- amorphous SiBC3.556 (mass density 2.051 g cm⁻³): r²SCAN+rVV10 (remark: a learned potential made the glass; this method failed its lab check; its conductivities tend to be low) harmonic Allen-Feldman heat conductivity at room temperature 1.11 W m⁻¹ K⁻¹, thermal diffusivity (300 K) 0.645 mm²/s
- amorphous Se-Ge-As (35 at.% Ge and 5 at.% As, balance Se): r²SCAN+rVV10 (remark: a learned potential made the glass; this method failed its lab check; its conductivities tend to be low) harmonic Allen-Feldman heat conductivity at room temperature 0.163 W m⁻¹ K⁻¹, thermal diffusivity (300 K) 0.123 mm²/s
- amorphous Zr-La-O (cation ratio Zr:La = 90:10): r²SCAN+rVV10 (remark: a learned potential made the glass; this method failed its lab check; its conductivities tend to be low) harmonic Allen-Feldman heat conductivity at room temperature 1.02 W m⁻¹ K⁻¹, thermal diffusivity (300 K) 0.404 mm²/s
- amorphous Hf56La44 oxynitride with 24% N: r²SCAN+rVV10 (remark: a learned potential made the glass; this method failed its lab check; its conductivities tend to be low) harmonic Allen-Feldman heat conductivity at room temperature 0.749 W m⁻¹ K⁻¹, thermal diffusivity (300 K) 0.336 mm²/s
- amorphous tantalum silicon aluminum lanthanum oxide (Ta0.54Si0.3Al0.08La0.08O2.19): r²SCAN+rVV10 (remark: a learned potential made the glass; this method failed its lab check; its conductivities tend to be low) harmonic Allen-Feldman heat conductivity at room temperature 0.606 W m⁻¹ K⁻¹, thermal diffusivity (300 K) 0.307 mm²/s
- amorphous C78H22 at 2.063 g/cm³: r²SCAN+rVV10 (remark: a learned potential made the glass; this method failed its lab check; its conductivities tend to be low) harmonic Allen-Feldman heat conductivity at room temperature 1.38 W m⁻¹ K⁻¹, thermal diffusivity (300 K) 0.790 mm²/s
- amorphous (Si0.9Ge0.1)O2: r²SCAN+rVV10 (remark: a learned potential made the glass; this method failed its lab check; its conductivities tend to be low) harmonic Allen-Feldman heat conductivity at room temperature 0.869 W m⁻¹ K⁻¹, thermal diffusivity (300 K) 0.532 mm²/s
- amorphous Te-Si (19 at.% Si, balance Te): r²SCAN+rVV10 (remark: a learned potential made the glass; this method failed its lab check; its conductivities tend to be low) harmonic Allen-Feldman heat conductivity at room temperature 0.114 W m⁻¹ K⁻¹, thermal diffusivity (300 K) 0.105 mm²/s
- amorphous Si0.299C0.377N0.325:H (23 at.% H, mass density 2.001 g cm⁻³): r²SCAN+rVV10 (remark: a learned potential made the glass; this method failed its lab check; its conductivities tend to be low) harmonic Allen-Feldman heat conductivity at room temperature 0.769 W m⁻¹ K⁻¹, thermal diffusivity (300 K) 0.446 mm²/s
- amorphous germanium indium tin zinc oxide (Ge0.3In0.29Sn0.29Zn0.12O1.735): r²SCAN+rVV10 (remark: a learned potential made the glass; this method failed its lab check; its conductivities tend to be low) harmonic Allen-Feldman heat conductivity at room temperature 0.708 W m⁻¹ K⁻¹, thermal diffusivity (300 K) 0.294 mm²/s
- amorphous Se-Te-In-As (22 at.% Te, 16 at.% In and 7 at.% As, balance Se): r²SCAN+rVV10 (remark: a learned potential made the glass; this method failed its lab check; its conductivities tend to be low) harmonic Allen-Feldman heat conductivity at room temperature 0.151 W m⁻¹ K⁻¹, thermal diffusivity (300 K) 0.115 mm²/s
- amorphous hafnium niobium silicon oxide (Hf0.68Nb0.17Si0.15O2.085): r²SCAN+rVV10 (remark: a learned potential made the glass; this method failed its lab check; its conductivities tend to be low) harmonic Allen-Feldman heat conductivity at room temperature 0.737 W m⁻¹ K⁻¹, thermal diffusivity (300 K) 0.313 mm²/s